Crystal & Symmetry & System & Functional & Remark & Result \\
\hline
SnTa₂B & P6₃/mmc & - & DFT-r2SCAN & - & tantalum electric field gradient (V_zz) 8.76 ×10²¹ V/m²; electric field gradient asymmetry η at the tantalum nucleus 0.00; abs(C_Q) for Ta 671 MHz; highest NQR transition frequency for Ta 144 MHz; tin electric field gradient (V_zz) -24.3 ×10²¹ V/m²; electric field gradient asymmetry η at the tin nucleus 0.00 \\
amorphous tantalum niobium oxide (Ta₀.₅₃Nb₀.₄₇O₂.₅) & - & - & r2SCAN+rVV10 & a learned potential made the glass; the cells have voids & volumetric mass density 5.56 g/cm3 \\
Ca5Bi3F & I4/mcm & interstitial Bi, in the growth that favours it most & r2SCAN+rVV10 with HSE06 band edges & further charges may be stable & formation energy ΔE_f with the Fermi level at the center of the bandgap 1.74 eV \\
Zn₃SeTe₂ & C222 & -1.5% biaxial strain in the (001) plane & HLE17 & - & hole conductivity effective mass (directional harmonic mean) 0.466 m₀ \\
ilmenite-type zinc metastannate & - & +3% biaxial strain in the (0001) plane, other dimensions held & rigid-ion Morse (force field) & - & E_strained − E_unstrained 23.29 meV per atom; mean biaxial stress (tension positive) 10.26 GPa \\
ZrMnCo2Ir2Al2 & P-4m2 & - & DFT-r2SCAN & - & density of states at the Fermi level with spin-orbit coupling 0.19 per eV per atom; cohesive energy with SOC 5.46 eV per atom \\
C₄H₉N₄Sb & P1̄ & - & DFT-HSE06 & - & calculated smallest valence-to-conduction band separation at the same k-point 3.68 eV; calculated fundamental gap including spin–orbit effects 3.50 eV; calculated minimum direct band gap with spin-orbit coupling 3.66 eV \\
Al₆AuRu₅ & Immm & - & DFT-r2SCAN & - & DOS(E_F) 0.31 per eV per atom \\
Mg3Si6As8 & P4332 & - & DFT-r2SCAN & - & electron effective mass for density of states calculations 2.9 m₀; N_c at 300 K 1.2e+20 cm^-3; spacing of the two lowest CBs 0.00 eV; m_h* 4.1 m₀; m*_DOS,h 7.2 m₀; N_V (300 K) 4.9e+20 cm^-3 \\
In₂Pt₉W & P4/mmm & - & DFT-r2SCAN & - & indium 5p occupation number per atom 2.1; indium 5p band centre (filled states only, Fermi level at zero) -4.88 eV \\
CrMoV₂ & Cmmm & - & DFT-r2SCAN & - & DOS near E_F (about ±0.4 eV) 0.896 states/eV per atom \\
gray arsenic & R3̄m & - & r2SCAN+rVV10 & - & percentage change in lattice constant a for a volume change of 1% -0.03; relative change in cell parameter c (%) for a relative volume change of 1% 1.05 \\
In₂ZnMgSr & I4mm & - & DFT-r2SCAN & - & unscreened Drude plasma energy 5.84 eV; lowest principal unscreened plasma frequency 5.09 eV; lowest plasmon frequency 10.96 eV; plasmonic figure of merit −ε′/ε″ at 633 nm 0.28; α_s (opaque sample) 34 %; VLT (10 nm film) 23 % \\
As₂Se₃(010) (P2₁/c)/LaYO₃(001) (Pnma) interface & - & - & r2SCAN+rVV10 & - & work of separation per unit area 0.66 J/m^2; shortest nearest-neighbor distance across the interface 1.76 angstrom; interface dipole 0.46 eV \\
Sc4PtSi4 & C2/m & - & DFT-r2SCAN & - & crystal density 5.08 g/cm3; formation energy ΔE_cp relative to the most competing phases 24 meV per atom; cohesive energy per atom 5.49 eV per atom; DOS at E_F 0.50 per eV per atom \\
K₂CsBr₃ & Immm & - & rev-vdW-DF2 & - & calculated energy band gap 4.07 eV \\
ZnPd₄Sr₂Ge₃ & P4̄m2 & - & DFT-r2SCAN & - & real part of the dielectric function at 633 nm -8.6; imaginary part of the dielectric function at 633 nm 11 \\
WTi & Pm3̄m & - & DFT (LDA) & - & volume per atom 15.1 A^3/atom \\
Mg2Ag & I4/mmm & - & DFT-r2SCAN & - & bulk elastic modulus 55 GPa \\
Rb₂EuC₂O₆ & R3̄m & - & DFT-HSE06 & - & calculated smallest valence-to-conduction band separation at the same k-point 2.78 eV \\
AlGa₆Mg & P4/mmm & - & PET-OMat-S (machine-learned potential) & - & bulk elastic modulus 47 GPa \\
AlSb & F-43m & +0.75% shear strain between [110] and [001] & DFT-HSE06 & - & frequency of the lowest Γ-point optical mode (negative values denote imaginary frequencies) 318.4 1/cm \\
CrNi₂K₂Se₄ & C2/m & - & DFT-r2SCAN & - & mean Bader atomic volume of potassium 20.7 Å3; mean Bader atomic volume of nickel 13.1 Å3; mean Bader atomic volume of chromium 11.2 Å3; mean Bader atomic volume of selenium 30.3 Å3 \\
IrInSe₃ & R3̄ & holes & r2SCAN + SOC & The undoped crystal's own electrons and holes change the coefficient by 10 μV/K or more up to 10¹⁸ per cm³ at 300 K, up to 10²⁰ at 600 K and up to 10²⁰ at 900 K, and the second set's often at heavier doping and lower temperature too. Those values, of which some even have their sign reversed, hang on the gap, and on giving electrons and holes the same relaxation time. r2SCAN usually makes a gap too narrow. HSE06 gives these bands a gap of 0.73 eV & thermopower at 300 K for a doping level of 1e+18 cm⁻³ 657 μV/K; thermopower at 300 K for a doping level of 1e+19 cm⁻³ 503 μV/K; thermopower at 300 K for a doping level of 1e+20 cm⁻³ 307 μV/K; thermopower at 300 K for a doping level of 1e+21 cm⁻³ 121 μV/K \\